Calculated properties

WMnRhIr [Pmmm]
functional: r2SCAN
d ln M/d ln V: 2.13
bulk modulus −V(∂P/∂V): 235 GPa

β-trilithium phosphate, Mg_Li defect, Wyckoff position 2a (0, 0.16, 0)
functional: r²SCAN with HSE06 band edges
ε(0/+1) − Ev: 6.99 eV
Ec − ε(0/+1): 1.02 eV
ε(−1/0) − Ev: 7.97 eV
Ec − ε(−1/0): 0.04 eV

Ca8ZnSn2 [C2/m]
functional: r2SCAN
dNN(Ca–Zn): 3.13 Å
dNN(Ca–Sn): 3.18 Å

BiAuO2 [C2/c]
functional: r2SCAN
net spin moment: 0.00 μ_B/atom

LaCoPdGe2 [I-4m2]
functional: r2SCAN
ρλ along the worst axis: 30.0 ×10⁻¹⁶ Ω m²

Ag2GeO3 (silver metagermanate) [Cmc21]
functional: HSE06
computed band gap Eg: 1.25 eV
measured: Ag2GeO3 (phase not stated): band gap = 1.8 eV

Ag3MoO3F3 [R3]
functional: r2SCAN
ε_inf: 4.38
ionic dielectric constant: 10.4
real part of the refractive index: 2.09
n_max − n_min: 0.264
R (below Eg): 0.125
electronic polarizability: 17.6 Å³ per formula unit

ilmenite-type zinc tin trioxide, O_i defect
functional: r²SCAN with HSE06 band edges
number of unpaired spins in charge state +2: 0.00
number of unpaired spins in charge state +1: 1
number of unpaired spins in charge state 0: 0.00
number of unpaired spins in charge state -2: 0.00

Sr3Ag4Zn2 [C2/m]
functional: r2SCAN
stiffness matrix element C46: 0.5 GPa

W2TeSe3 [Pm]
functional: HSE06
computed band gap Eg: 0.09 eV

amorphous Al54Ca46 oxide
functional: r²SCAN+rVV10
remark: a learned potential made the glass
density (d): 2.964 g cm⁻³
Young's modulus (Y): 90.732 GPa
average coordination number of the cations: 5.011
avg. bond length: 2.112 Å
formation energy E_f: -3.262 eV atom⁻¹

SrIn2USe4 [P2/m]
functional: r²SCAN+rVV10
magnitude of the U spin magnetic moment with spin-orbit coupling: 1.92 Bohr magnetons

Ca2Au3Si [R-3m]
functional: HSE06
softest optical mode frequency at q = 0 (negative if unstable): 30.55 1/cm

K2MgGeSe4 [I-42m]
functional: r²SCAN+rVV10
theoretical density: 3.86 g cm⁻³
decomposition energy ΔEd (compound minus competing phases): -16 meV per atom
E_coh per atom: 3.46 eV atom⁻¹

K3SiTe3 [C2/m], electrons
functional: HSE06 with spin–orbit coupling
(S²σ/τ)_max at T = 300 K: 6.1 ×10¹⁰ W/(m K² s)
(S²σ/τ)_max at T = 600 K: 15 ×10¹⁰ W/(m K² s)
(S²σ/τ)_max at T = 900 K: 20 ×10¹⁰ W/(m K² s)

C8H20BNaO4 [P21212]
functional: r²SCAN with spin–orbit coupling
spin-splitting energy ΔE (VB): 1 meV
spin splitting ΔCB: 0.00 meV

ζ′-Au5Sn
functional: PBEsol with spin–orbit coupling
unscreened plasma energy ħω_pl: 6.0 eV
root-mean-square Fermi velocity: 0.89 ×10⁶ m/s
D(EF) including both spins: 0.31 per eV per atom
electron–phonon mass-enhancement parameter λ: 0.47
transport electron-phonon coupling constant: 0.50
λtr-weighted median phonon energy: 6.2 meV

CaIrGa5 [P4/mmm]
functional: r2SCAN
unscreened free-carrier plasma energy ħω_p: 5.12 eV
energy of the lowest-lying plasmon: 14.53 eV
negative of the ratio of the real to the imaginary part of the permittivity at 633 nm: 0.31
solar absorptance of an opaque sample: 37 %
visible light transmittance of a 10 nm film: 23 %
width of the photon-energy range with hyperbolic dispersion: 0.00 eV

diamond (carbon), O_C–S_C center
functional: r2SCAN
remark: O_C–S_C(-2) has rearranged away from the named sites
association energy for O_C^-2 + S_C^0 ⇌ (O_C-S_C)^-2 (> 0 is attractive): 5.98 eV

TaVCo2 [P4/mmm]
functional: r2SCAN
m(Ta): 0.10 Bohr magnetons
m(V): 0.67 Bohr magnetons
m(Co): 1.59 Bohr magnetons

HfPd2Pt [I4/mmm]
functional: r2SCAN
formation energy: -0.91 eV atom⁻¹

KAu3S2 [P-3m1]
functional: r²SCAN+rVV10
electron DOS effective mass: 0.71 m0
effective density of states at the conduction band edge at 300 K: 1.5e+19 cm^-3
energy offset of the second conduction band from the first: 1.05 eV
hole effective mass: 0.46 m0
mdh*: 0.93 m0
effective DOS Nv (T = 300 K): 2.2e+19 cm^-3

KAuPSe3 [C2/m]
functional: HSE06
minimum distance from Se to its nearest neighbors: 2.133 Å
longest Se–neighbour distance in the first coordination sphere: 2.418 Å

Pt (111) deposited on SnO2-terminated BaSnO3 (001)
functional: r²SCAN+rVV10
remark: this method failed a lab check: a work of adhesion's change between two substrates
interfacial work of separation: 1.80 J/m²
work of adhesion (capped at twice the metal surface energy): 1.80 J/m²
contact angle (CA): 98 degrees

La2GaAlO6 [C2/m]
functional: r2SCAN
hydrostatic pressure coefficient of the energy gap: 1.3 meV/GPa
computed ∂Eg/∂(ln V): -0.25 eV
computed volume deformation potential of the minimum direct band gap: 0.15 eV
bulk modulus −V(∂P/∂V): 194 GPa

h-boron nitride, -1.2% (0001) biaxial strain
functional: r²SCAN+rVV10
strain energy Es: 9.505 meV per atom
mean biaxial stress (tension positive): -14.46 GPa

Mg3Sb2 (trimagnesium diantimonide) [P-3m1], temperature: 300
functional: Boltzmann equation in r²SCAN+rVV10
mean phonon thermal conductivity κph at 300 K calculated using r2SCAN with van der Waals corrections: 1.57 W/m·K
minimum principal component of κph(300 K) from the BTE at the r²SCAN level: 1.55 W/m·K
ratio of largest to smallest principal lattice thermal conductivity at 300 K from the phonon Boltzmann equation at the r²SCAN level: 1.03
mean relative phonon linewidth at 300 K (BTE, r2SCAN): 6.00 %
off-diagonal fraction κOD/κL at 300 K (BTE, r2SCAN): 9.00 %
measured: thermal conductivity = 1.4 W/(m K) (300 K, lattice part, p-type, approximate)

2H-tungsten(IV) selenide, Ta_W defect
functional: HSE06
total magnetic moment in charge state -1: 0 Bohr magnetons

Hf2TiZr6Ag3 [Cmmm]
functional: mBEEF
formation energy: -0.11 eV atom⁻¹

film of BaH2 (100) on MoSe2 (0001)
functional: r²SCAN+rVV10
interfacial work of separation: 0.379 J/m²
minimum atom–atom distance between film and substrate: 2.74 Å
interface dipole potential step ΔV: -0.281 eV

GaAl(BO3)2 [R-3]
functional: r2SCAN
formation energy: -2.65 eV atom⁻¹

Rb2CrF5 (001) [Pnma], outermost layer Rb, subsurface F
functional: r²SCAN+U
m_loc of the uppermost Cr sites: 2.36 Bohr magnetons